First-principles data

Formula & Symmetry & Method & Electron effective mass [m_e] \\
\hline
AgReCl6 & C2/m & r2SCAN+rVV10 & 11.00 \\